r2SCAN with HSE06's shift gives Si₀.₅₂Al₀.₄₈OxNy glass (N/(N+O) = 0.08) (remark: a learned potential made the glass) a calculated Tauc optical gap of 5.934 eV and a real part of the refractive index at 633 nm of 1.612.
r2SCAN with HSE06's shift predicts that amorphous Si85Y15 oxynitride with 63% N (remark: a learned potential made the glass) has a calculated Tauc optical gap of 4.601 eV and a real part of the refractive index at 633 nm of 1.904.
r2SCAN with HSE06's shift gives amorphous Zr89La11 oxide (remark: a learned potential made the glass) a calculated Tauc optical gap of 5.170 eV and a real part of the refractive index at 633 nm of 2.154.
r2SCAN with HSE06's shift predicts that Al₀.₇₇B₀.₂₃O₁.₅ glass (remark: a learned potential made the glass) has a calculated Tauc optical gap of 6.013 eV and a real part of the refractive index at 633 nm of 1.631.